With HSE, we obtain for MgBe2S3 (Imm2) a magnetic moment of 0.00 μB/formula unit. Calculations on GdRu2GeSi (I4mm) with GGA-PBEsol (remark: another spin order may be lower) yield a magnetic moment of 7.08 μB/formula unit. With r²SCAN, we obtain for MgV2O5 (Cmcm) (remark: other calculations of this phase find no net moment) a magnetic moment of 2.0 μB/formula unit. Calculations on Re2Au4Al2Si (I4/mmm, no. 139) with r²SCAN yield a magnetic moment of 0.00 μB/formula unit. With r2SCAN+rVV10, we obtain for Pb3(BO3)2 (C2/m, no. 12) a magnetic moment of 0.00 μB/formula unit. With HSEsol, we obtain for KAlSe2 (C2/c, no. 15) a magnetic moment of 0.00 μB/formula unit. With TM, we obtain for Na3MoO4 (I-42m, no. 121) (remark: another spin order may be lower) a magnetic moment of 1.00 μB/formula unit. With r²SCAN, we obtain for MoO3 (Ama2, no. 40) a magnetic moment of 0.00 μB/formula unit. With r2SCAN+U, we obtain for Ba3TiO5 (P4/ncc, no. 130) a magnetic moment of 0.00 μB/formula unit. With HSE06+D3, we obtain for SnO (P4/ncc, no. 130) a magnetic moment of 0.00 μB/formula unit. With r²SCAN, we obtain for K2LiNiF6 (Fm-3m, no. 225) a magnetic moment of 0.00 μB/formula unit. With HSE, we obtain for GdGa2Sb (P4/mmm, no. 123) (remark: another spin order may be lower) a magnetic moment of 7.07 μB/formula unit.